Simulation summary

Q: What does DFT-r2SCAN give for Co2 Pd7 Te6 (C2)?
A: The net magnetization is 0.00 Bohr magnetons per atom.

Q: What does vdW-DF give for Co1 Ti1 (Pm-3m) (-2.4% strain applied along the [111] axis) (remark: doubtful)?
A: The net magnetization is 0.37 Bohr magnetons per atom.

Task: estimate the DFT-r2SCAN result for O8 Pu1 Tl1 Y2 (Cmmm).
Answer: net magnetization 0.00 Bohr magnetons per atom

Task: estimate the r2SCAN+rVV10 result for Cu2 Rh1 Sr8 (C2/m).
Answer: net magnetization 0.06 Bohr magnetons per atom